DFT results

Zr3PdAu2Zn3 (space group P-62m), neutral interstitial H, 27-atom cell, μi = μi(pure element) by HSE06 (remark: doubtful: it includes the strain energy of another functional's geometry) => formation energy -0.1 eV
CdZnIn4O8 (space group C2/m), neutral vacancy on the O sublattice (next to 3 In and 1 Zn), 28-atom cell, μi = μi(pure element) by HSE06 (remark: doubtful: it includes the strain energy of another functional's geometry) => formation energy 3.7 eV
Si4C (space group C2), neutral vacancy on the Si sublattice (site 2 of 5), 40-atom supercell, Si-rich conditions by r2SCAN => formation energy 3.2 eV
HfTi3Zn8 (space group P3m1), neutral Zn-on-Ti antisite (next to 4 Ti and 12 Zn), 36-atom cell, from the pure elements by PBEsol => formation energy 0.8 eV